First-principles data

compound & symmetry & theory & total spin moment per formula unit [μB] \\
\hline
Ag3Se2TaTe2 & Cmm2 & r2SCAN+rVV10 & 0.00 \\